First-principles data

| compound | space group | method | remark | net moment per formula unit [μB] |
|---|---|---|---|---|
| Pd<sub>2</sub>ZnAs (palladium zinc arsenide) | Cmcm, No. 63 | r2SCAN | - | 0.00 |
| PbTlTeBr | Cmcm, No. 63 | r2SCAN+rVV10 | - | 0.00 |
| NaZnN (sodium zinc nitride) | P4<sub>2</sub>/mmc, No. 131 | r2SCAN | - | 0.00 |
| Ac<sub>3</sub>RhIr<sub>2</sub>Sn<sub>3</sub> intermetallic | P-62m, No. 189 | r2SCAN | - | 0.00 |
| Sr<sub>4</sub>TiCoO<sub>8</sub> (strontium titanium cobalt oxide) | Cmmm, No. 65 | PBEsol | other calculations of this phase find no net moment | 1.00 |
| Hf2Mn3Co | R-3m | r2SCAN | the magnetic order is undecided | 8.01 |
| VZr<sub>2</sub>S<sub>4</sub>Se<sub>2</sub> | P3m1, No. 156 | rev-vdW-DF2 | another spin order may be lower | 0.90 |
| CaThF6 | P-6m2 | HSE06 | - | 0.00 |
| Y<sub>2</sub>ZnInAl intermetallic | P2<sub>1</sub>/m, No. 11 | r2SCAN | - | 0.58 |
| VCrCsO<sub>3</sub>F<sub>3</sub> | Pnma, No. 62 | r2SCAN+U | the magnetic order is undecided | 3.00 |
| RbCd2SnP3 | P42/mmc | r2SCAN | - | 0.00 |
| TiTe (titanium telluride) | P6<sub>3</sub>/mmc, No. 194 | r2SCAN+rVV10 | - | 0.00 |
| Fe<sub>6</sub>Sn<sub>2</sub>C (iron tin carbide) | P-3m1, No. 164 | r2SCAN | - | 0.00 |
| SnVTeS<sub>2</sub>Se | Cm, No. 8 | HSE06 | another spin order may be lower | 1.36 |
| HoMgIn intermetallic | P-62m, No. 189 | r2SCAN | 4f moments left out | 0.00 |
| Mn2CoSn | F-43m | OFR2 | other calculations of this phase find no net moment | 7.59 |